First-principles data

According to r2SCAN, Zr2AlB3 in P-3m1 has a total spin moment per formula unit of 0.00 μB.
According to r2SCAN, Ba2PdAu intermetallic in No. 38 has a total magnetic moment of 0.00 μB/formula unit.
According to PBEsol, the cesium manganese phosphide CsMnP in No. 129 (remark: other calculations of this phase find no net moment) has a net magnetic moment of 1.66 μB per formula unit.
According to r2SCAN+rVV10, the mercury plutonium chloride HgPuCl6 in No. 12 has a total spin moment of 4.0 μB/formula unit.
According to r2SCAN, the iron palladium selenide Fe2PdSe4 in No. 12 has a total spin moment of 0.00 μB per formula unit.
According to HSE06+D3, Ba2(NO2)(OH)3 in No. 38 has a net moment of 0.00 μB/formula unit.
According to PBEsol, Rh4MnNiSe12 in P-1 (remark: another spin order may be lower) has a net moment per formula unit of 0.95 μB.
At the r2SCAN level, Tm3Al4 intermetallic in No. 63 (remark: 4f moments left out) shows a net moment of 0.00 μB/formula unit.